Computed values

1. Ba3AlN3 in P21/c: hybrid DFT (HSE06) volume of the conventional unit cell 547.4 Å³, number of formula units Z 4
2. tetragonal AuCuSn in #139: DFT (r2SCAN) unit-cell volume (Z = 4) 216.7 Å³
3. Li6Mg5Sb4O16F4 in I-4: DFT (r2SCAN) conventional cell volume (140 atoms) 1560 Å³, volume per atom 11.14 Å³
4. monoclinic Ge2SeSn2Te3 in #8: DFT (PBE) cell volume 472.3 Å³, number of formula units Z 2
5. monoclinic Co3CuPt2 in #12: MACE-MPA-0 (machine-learned potential) unit cell volume 155.9 Å³, number of formula units Z 2
6. monoclinic CuS2Sc in #11: DFT (r2SCAN) unit-cell volume 150.6 Å³, number of atoms in the cell 8, volume per atom 18.83 Å³
7. trigonal germanium ditelluride (GeTe2) in #164: r²SCAN+D4 unit-cell volume 81.63 Å³, number of formula units Z 1, volume per atom 27.21 Å³
8. HfIn5 in Cmmm: hybrid DFT (HSE06) cell volume 284.2 Å³, number of atoms in the cell 12
9. TaNb3N4O4 in Cm: DFT (r2SCAN) conventional cell volume 324.2 Å³, number of atoms in the cell 24
10. SnGe5Si2 in R3m: DFT (r2SCAN) unit cell volume (hexagonal axes) 565.2 Å³, number of formula units Z 3
11. GaB3SbAs3 in R3m: DFT (PBEsol) unit cell volume (hexagonal axes, 24 atoms) 404.0 Å³
12. rhombohedral BiCaFeO6Ti in #146: r²SCAN+U unit cell volume (hexagonal axes, Z = 3) 357.3 Å³
13. rhombohedral Cu3Mg2Zn in #166: DFT-LDA unit cell volume (hexagonal axes, 18 atoms) 247.8 Å³
14. monoclinic Mn6NbV in #6: DFT (r2SCAN) volume of the conventional unit cell 116.4 Å³, number of formula units Z 1
15. orthorhombic CdCs2Ge3Se8 in #19: DFT (PBEsol) unit cell volume 1730 Å³, number of atoms in the cell 56
16. orthorhombic OSiSr3 in #74: PET-OMat-S+D3(BJ) (machine-learned potential) cell volume (Z = 4) 502.2 Å³
17. InNbO4 in I-4m2: DFT (r2SCAN) volume of the unit cell 167.5 Å³, number of atoms in the cell 12
18. trigonal Ge3Si2Sn3 in #156: PET-MAD-S 1.6 (machine-learned potential) cell volume (8 atoms) 213.2 Å³
19. defect chalcopyrite ZnGa2S4 in I-4: hybrid DFT (HSE06) unit-cell volume 297.8 Å³, number of atoms in the cell 14
20. trigonal Hf2N3Y in #164: DFT (r2SCAN) unit cell volume 74.52 Å³, number of atoms in the cell 6
21. orthorhombic BrTeY in #59: r²SCAN+D3(BJ) cell volume V (Z = 2) 208.5 Å³, volume per atom 34.76 Å³
22. LuYAl2O6 in Pmn21: DFT (PBE) conventional cell volume (Z = 2) 206.8 Å³
23. tetragonal CIn2O in #122: DFT-LDA unit cell volume 255.1 Å³, number of atoms in the cell 16
24. tetragonal Co2FeGa3 in #123: DFT (r2SCAN) (remark: doubtful: it relaxed to a cell whose proportions differ from the given one's by over 8%) unit cell volume (6 atoms) 72.05 Å³